r2SCAN+rVV10 predicts that hexagonal CdCs₆S₄ (No. 186) has a basal-plane hole effective mass of 4.0 m_e and a c-axis hole effective mass of 3.5 m_e. DFT-r2SCAN gives CsRb(BF4)2 (R-3m) a basal-plane hole effective mass of 33 m_e and a c-axis hole effective mass of 18 m_e. r2SCAN+U+rVV10 gives monoclinic VNiCsBr₆ (No. 5) an effective hole mass along a direction 6° from the a axis of 10 m_e, a m_h* along b of 18 m_e and a hole effective mass at 6° from the normal to the ab plane of 47 m_e. r2SCAN+U gives SrCo3(P2O7)2 (P21/c) a m_h* along b of 9.5 m_e, a valence-band hole effective mass at an angle of 19° to c of 15 m_e and a m_h* (19° from a*) of 28 m_e. r2SCAN+U gives tetragonal NbCrAlO₆ (No. 102) a basal-plane hole effective mass of 2.0 m_e and a c-axis hole effective mass of 3.2 m_e. DFT-r2SCAN gives monoclinic Y₂CaF₈ (No. 8) a valence-band hole effective mass at an angle of 14° to c of 3.4 m_e, a m_h* (14° from a*) of 9.2 m_e and a m_h* along b of 25 m_e. r2SCAN+rVV10 gives trigonal RhKCsCl₆ (No. 149) a basal-plane hole effective mass of 30 m_e and a c-axis hole effective mass of 20 m_e. DFT-r2SCAN predicts that orthorhombic CrSrLi₂N₃ (No. 61) has a m_h* along b of 1.9 m_e, a hole effective mass along the a axis of 3.5 m_e and a c-axis hole effective mass of 8.4 m_e. DFT-r2SCAN gives LiAcHf2N4 (Cmcm) a c-axis hole effective mass of 0.47 m_e, a hole effective mass along the a axis of 1.7 m_e and a m_h* along b of 5.3 m_e. r2SCAN+rVV10 predicts that orthorhombic InNaK₂P₂ (No. 72) has a hole effective mass along the a axis of 0.68 m_e and a c-axis hole effective mass of 1.6 m_e. DFT-r2SCAN gives tetragonal Cu₂Ba₂TeSeF₂ (No. 99) a basal-plane hole effective mass of 0.57 m_e. r2SCAN+rVV10 gives monoclinic La₄N₂S₃ (No. 12) a hole effective mass at 10° from the normal to the ab plane of 0.89 m_e, a m_h* along b of 1.8 m_e and an effective hole mass along a direction 10° from the a axis of 8.7 m_e. DFT-r2SCAN gives tetragonal TlLiO₂ (No. 141) a basal-plane hole effective mass of 0.57 m_e. r2SCAN+rVV10 gives PtAl2Br4Cl4 (C2/m) a hole effective mass along the a axis of 2.8 m_e and a m_h* along b of 8.9 m_e. r2SCAN+rVV10 gives orthorhombic Hg₂MgSe₃ (No. 44) a hole effective mass along the a axis of 0.29 m_e, a c-axis hole effective mass of 0.93 m_e and a m_h* along b of 2.3 m_e. DFT-r2SCAN predicts that hexagonal ZnMg₈N₆ (No. 193) has a basal-plane hole effective mass of 1.2 m_e. r2SCAN+rVV10 predicts that C15H15FN4O4 (P-1) has an effective hole mass 9° away from the [101] direction of 13 m_e and a hole effective mass at 12° from the normal to the ac plane of 27 m_e. r2SCAN+U predicts that triclinic Mn₅CrP₆O₂₄ (No. 1) has a hole effective mass at 10° from the normal to the ab plane of 1.9 m_e, an effective hole mass 14° away from the [110] direction of 6.7 m_e and an effective hole mass 11° away from the [11̄0] direction of 18 m_e. DFT-r2SCAN predicts that RbInH2 (Pnma) has a m_h* along b of 0.11 m_e, a hole effective mass along the a axis of 16 m_e and a c-axis hole effective mass of 16 m_e. r2SCAN+rVV10 gives rhombohedral HfHgSe₂ (No. 166) a basal-plane hole effective mass of 0.36 m_e and a c-axis hole effective mass of 0.27 m_e. r2SCAN+rVV10 gives Na2PmHoSe4 (P2/m) a hole effective mass along the a axis of 0.66 m_e, a m_h* along b of 0.66 m_e and a hole effective mass m_h* normal to the (001) plane of 1.9 m_e. r2SCAN+rVV10 predicts that monoclinic C₆H₂N₃O₇Tl (No. 14) has a hole effective mass along the a axis of 2.8 m_e, a m_h* along b of 20 m_e and a hole effective mass m_h* normal to the (001) plane of 37 m_e. r2SCAN+rVV10 predicts that (H5O2)2(SeO4) (P-421c) has a basal-plane hole effective mass of 21 m_e. r2SCAN+rVV10 predicts that monoclinic C₁₂H₁₇ClFNO (No. 4) has a m_h* along b of 9.5 m_e.